DFT results

- Au2TiAl (space group Fm-3m): r2SCAN conventional cell volume (Z = 4) 263.5 Å³
- SrCuOS (space group Cmcm): MACE-MPA-0 (machine-learned potential) unit cell volume 308.9 Å³, number of formula units Z 4, volume per atom 19.31 Å³
- Au5Ge2As3 (space group P1): r2SCAN+rVV10 cell volume V (Z = 1) 203.5 Å³
- Ge2SbGaS5 (space group P3m1): rev-vdW-DF2 unit cell volume (Z = 1) 186.6 Å³